Calculated properties

r²SCAN+rVV10 run on BiNbO3(O2) (P21/c) finished: unit cell volume = 364.0 Å³, number of atoms in the cell = 28, volume per atom = 13.00 Å³
r²SCAN run on Ca2CuAl3 (R-3m) finished: unit cell volume (hexagonal axes, 18 atoms) = 359.2 Å³
r²SCAN+rVV10 run on FeCl2 (R-3m) finished: unit cell volume (hexagonal axes, Z = 3) = 185.1 Å³
HSE06 run on Na2MgSn2S6 (C2/m) finished: unit cell volume = 489.3 Å³, number of atoms in the cell = 22
r²SCAN+rVV10 run on DyPt2Si2 (I4/mmm) finished: unit cell volume (Z = 2) = 168.4 Å³
PET-OMat-S (machine-learned potential) run on Ag2GeSTe2 (Cmc21) finished: unit cell volume = 689.2 Å³, number of atoms in the cell = 24, volume per atom = 28.72 Å³
MACE-MPA-0 (machine-learned potential) run on Zr2In (Cmcm) finished: unit cell volume = 268.7 Å³, number of formula units Z = 4
MACE-MPA-0 (machine-learned potential) run on TaWB (P4/mbm) finished: unit cell volume (Z = 4) = 155.9 Å³
PBE run on Er3Co6Si2 (Im-3m) finished: unit cell volume = 652.1 Å³, number of formula units Z = 4
r²SCAN+rVV10 run on perovskite KMgH3 finished: unit cell volume (Z = 1) = 62.85 Å³, volume per atom = 12.57 Å³
r²SCAN run on Au4AgBi (C2/m) finished: unit cell volume (Z = 2) = 235.8 Å³
PET-OMat-S (machine-learned potential) run on WMo2 (P-3m1) finished: unit cell volume (3 atoms) = 47.75 Å³
SevenNet-l3i5 (machine-learned potential) run on Mg2CaHgSe4 (R3m) finished: unit cell volume (hexagonal axes) = 562.1 Å³, number of formula units Z = 3
r²SCAN run on C11Si (Cm) finished: unit cell volume (24 atoms) = 154.5 Å³
MACE-MPA-0 (machine-learned potential) run on Ru9Pt (P-6m2) finished: unit cell volume = 140.3 Å³, number of formula units Z = 1
HSE06 run on LaLuCu2O4 (P-3m1) finished: unit cell volume (Z = 1) = 131.8 Å³
r²SCAN+D3(BJ) run on HfNbSnS6 (P312) finished: unit cell volume = 197.8 Å³, number of formula units Z = 1, volume per atom = 21.98 Å³
PBE run on SrAg2Hg (Cmcm) finished: unit cell volume = 405.8 Å³, number of atoms in the cell = 16, volume per atom = 25.36 Å³
AM05 run on Sb5BP6 (C2/m) finished: unit cell volume = 512.0 Å³, number of formula units Z = 2
PBE run on Cs3LuCl3Br3 (R3m) finished: unit cell volume (hexagonal axes, Z = 3) = 1340 Å³, volume per atom = 44.65 Å³
LDA run on W2Pt (P4/nmm) finished: unit cell volume (Z = 2) = 91.38 Å³, volume per atom = 15.23 Å³
HSE06 run on Sm2O3 (C2/m) finished: unit cell volume (Z = 6) = 447.6 Å³, volume per atom = 14.92 Å³
SevenNet-l3i5 (machine-learned potential) run on MgZnO2 (C2/m) finished: unit cell volume = 158.8 Å³, number of formula units Z = 4
SevenNet-l3i5 (machine-learned potential) run on CoZnTe2 (P-3m1) finished: unit cell volume = 80.55 Å³, number of formula units Z = 1
r²SCAN run on La3O3(O2)2 (C2/m) finished: unit cell volume (40 atoms) = 655.6 Å³
r²SCAN run on Sc3In3SnSe8 (R-3m) finished: unit cell volume (hexagonal axes, Z = 3) = 1217 Å³, volume per atom = 27.05 Å³
BEEF-vdW run on CaP2N4 (Cc) finished: unit cell volume (28 atoms) = 333.2 Å³
PET-OMat-S (machine-learned potential) run on InAlPBi (P3m1) finished: unit cell volume = 115.9 Å³, number of atoms in the cell = 4
BEEF-vdW run on Cd2Hg3S5 (R3m) finished: unit cell volume (hexagonal axes) = 820.7 Å³, number of atoms in the cell = 30
PET-OMat-S (machine-learned potential) run on MnB2 (R-3m) finished: unit cell volume (hexagonal axes, 18 atoms) = 137.6 Å³
r²SCAN run on SrPbSn2O6 (P4/nbm) finished: unit cell volume (Z = 2) = 268.4 Å³, volume per atom = 13.42 Å³
rigid-ion Morse (force field) run on SnGeO4 (Cmmm) finished: unit cell volume = 127.6 Å³, number of formula units Z = 2